Task: estimate the LDA result for Co₂ReTi₃ (P4/mmm).
Answer: average DOS within approximately ±0.2 eV of the Fermi level 0.733 states/eV per atom

Q: What does GGA-PBEsol give for Ba₃C₄Co (C2/m)?
A: The average DOS within approximately ±0.2 eV of the Fermi level is 0.432 states/eV per atom, the Hill-averaged shear modulus G_H is 17.93 GPa, the VRH Young's modulus is 48.13 GPa, the Poisson's ratio ν_H in the Hill approximation is 0.342, the longitudinal wave speed c_L in a polycrystal is 3.719 km s⁻¹ and the transverse elastic wave velocity in the polycrystal is 1.821 km s⁻¹.

Q: What does WC give for V5RuSi2 (P-4m2) (on the lattice of V5RuGe2)?
A: The average DOS within approximately ±0.2 eV of the Fermi level is 0.545 states/eV per atom.

Task: estimate the optPBE-vdW result for Sr2ZnAl6 (C2/m) (on the lattice of Ca2ZnAl6).
Answer: average DOS within approximately ±0.2 eV of the Fermi level 0.361 states/eV per atom

Q: What does r²SCAN give for NbNi₃ (Pm3̄m)?
A: The average DOS within approximately ±0.2 eV of the Fermi level is 1.477 states/eV per atom, the mean Fermi speed is 1.690 10⁵ m/s, the degree of spin polarisation around E_F is 58.14 % and the max. atomic spin moment m_s is 0.322 μ_B.

Task: estimate the GGA-PBEsol result for CTi₂ (P3̄m1).
Answer: average DOS within approximately ±0.2 eV of the Fermi level 0.758 states/eV per atom and mean Fermi speed 2.429 10⁵ m/s

Task: estimate the SCAN result for FeGeN₂ (P6₃/mmc).
Answer: average DOS within approximately ±0.2 eV of the Fermi level 0.394 states/eV per atom, degree of spin polarisation around E_F -24.96 % and max. atomic spin moment m_s 1.704 μ_B

Q: What does GGA-PBEsol give for Pd₃Rh (Cmmm)?
A: The average DOS within approximately ±0.2 eV of the Fermi level is 1.865 states/eV per atom, the mean Fermi speed is 2.689 10⁵ m/s, the Hill-averaged shear modulus G_H is 79.64 GPa, the VRH Young's modulus is 213.8 GPa, the Poisson's ratio ν_H in the Hill approximation is 0.343 and the longitudinal wave speed c_L in a polycrystal is 5.205 km s⁻¹.

Q: What does GGA-PBEsol give for YbPdLi4 (F-43m) (remark: doubtful)?
A: The average DOS within approximately ±0.2 eV of the Fermi level is 0.829 states/eV per atom.

Task: estimate the HSE12s result for Li2RhGa (F-43m).
Answer: average DOS within approximately ±0.2 eV of the Fermi level 0.278 states/eV per atom and mean Fermi speed 9.394 10⁵ m/s

Q: What does LDA give for Sn₃Te₄ (R3̄m) (-0.75% biaxial strain in the (0001) plane)?
A: The average DOS within approximately ±0.2 eV of the Fermi level is 0.281 states/eV per atom, the strain energy is 0.789 meV per atom and the mean in-plane normal stress in the tension-positive convention is -0.581 GPa.

Q: What does GGA-PBEsol give for LiCoN (Pmn21) (+3% biaxial strain in the (010) plane)?
A: The average DOS within approximately ±0.2 eV of the Fermi level is 0.549 states/eV per atom, the strain energy is 10.14 meV per atom and the mean in-plane normal stress in the tension-positive convention is 5.599 GPa.

Q: What does WC give for Cu₂GeSb₂Sr (P3̄m1) (+2% biaxial strain in the (0001) plane)?
A: The average DOS within approximately ±0.2 eV of the Fermi level is 0.147 states/eV per atom.

Task: estimate the optB88-vdW result for NaCl-type InSe (+1.5% biaxial strain in the (001) plane).
Answer: average DOS within approximately ±0.2 eV of the Fermi level 0.518 states/eV per atom and mean Fermi speed 7.852 10⁵ m/s

Q: What does r2SCAN+SOC give for RhSnSr(100) surface (P4/nmm) (9.0 Å film)?
A: The average DOS within approximately ±0.2 eV of the Fermi level is 0.476 states/eV per atom.

Task: estimate the GGA-PBEsol result for CHfNTi (I4₁md).
Answer: average DOS within approximately ±0.2 eV of the Fermi level 0.293 states/eV per atom, Hill-averaged shear modulus G_H 196.3 GPa, VRH Young's modulus 473.1 GPa, C11 579.2 GPa, C12 117.1 GPa and C13 118.1 GPa

Task: estimate the LAK result for Cd₄PdSr (F4̄3m).
Answer: average DOS within approximately ±0.2 eV of the Fermi level 0.129 states/eV per atom

Task: estimate the PBEsol+SOC result for FeNTi₂ (R3̄m).
Answer: average DOS within approximately ±0.2 eV of the Fermi level 0.695 states/eV per atom, max. atomic spin moment m_s 1.578 μ_B and max. abs. orbital moment on a single atom 0.068 μ_B

Task: estimate the vdW-DF2 result for TiW5Al2 (P-4m2).
Answer: average DOS within approximately ±0.2 eV of the Fermi level 0.507 states/eV per atom

Q: What does OFR2 give for Ag₂CaGa₄Y (Amm2)?
A: The average DOS within approximately ±0.2 eV of the Fermi level is 0.323 states/eV per atom.

Task: estimate the r2SCAN+SOC result for CsF2 (I4/mmm) (+3.6% shear strain between [110] and [001]).
Answer: average DOS within approximately ±0.2 eV of the Fermi level 0.562 states/eV per atom, mean Fermi speed 4.145 10⁵ m/s, strain energy 0.812 meV per atom and shear stress 0.344 GPa

Task: estimate the rSCAN result for RhGe2 (Fm-3m).
Answer: average DOS within approximately ±0.2 eV of the Fermi level 0.381 states/eV per atom and mean Fermi speed 7.889 10⁵ m/s

Task: estimate the WC result for GaGeMn (P4/nmm) (+1.2% biaxial strain in the (001) plane).
Answer: average DOS within approximately ±0.2 eV of the Fermi level 0.654 states/eV per atom, degree of spin polarisation around E_F -58.68 %, max. atomic spin moment m_s 1.702 μ_B, MAE per atom (> 0 for easy axis) 0.090 meV per atom, K_MCA (> 0 for an easy axis) 0.973 MJ/m³ and local orbital moment on the most magnetic species 0.033 μ_B
When unstrained GaGeMn (Cu2Sb type, P4/nmm) is measured, the ordered moment is 1.66 μB (for Mn, M(I) site).

Task: estimate the r²SCAN result for CoIn₄IrSr₂ (Amm2).
Answer: average DOS within approximately ±0.2 eV of the Fermi level 0.656 states/eV per atom

Q: What does MS1 give for Hf₂MoPd(110) surface (P4/mmm) (7.0 Å film)?
A: The average DOS within approximately ±0.2 eV of the Fermi level is 1.024 states/eV per atom.

Task: estimate the HSE result for NiPo (P63/mmc).
Answer: average DOS within approximately ±0.2 eV of the Fermi level 0.431 states/eV per atom and mean Fermi speed 7.218 10⁵ m/s

Task: estimate the WC result for Ni₆PbTi (P4/mmm).
Answer: average DOS within approximately ±0.2 eV of the Fermi level 0.430 states/eV per atom

Q: What does AM05 give for Fe₂In₃ (P3̄m1)?
A: The average DOS within approximately ±0.2 eV of the Fermi level is 0.567 states/eV per atom, the degree of spin polarisation around E_F is -48.34 % and the max. atomic spin moment m_s is 2.214 μ_B.

Task: estimate the PBEsol+SOC result for Zn3PrBi2 (P-3m1).
Answer: average DOS within approximately ±0.2 eV of the Fermi level 1.413 states/eV per atom, max. atomic spin moment m_s 2.045 μ_B and max. abs. orbital moment on a single atom 2.146 μ_B

Task: estimate the SOGGA11 result for CaFe₂Si₂ (I4/mmm) (-3% uniaxial strain along [001], other dimensions held).
Answer: average DOS within approximately ±0.2 eV of the Fermi level 0.967 states/eV per atom and max. atomic spin moment m_s 0.000 μ_B

Q: What does r2SCAN+SOC give for In5Bi (R32)?
A: The average DOS within approximately ±0.2 eV of the Fermi level is 0.448 states/eV per atom.

Q: What does BEEF-vdW give for Sc₂Te (I4/mmm) (-3% biaxial strain in the (001) plane)?
A: The average DOS within approximately ±0.2 eV of the Fermi level is 0.860 states/eV per atom, the strain energy is 16.88 meV per atom and the mean in-plane normal stress in the tension-positive convention is -4.160 GPa.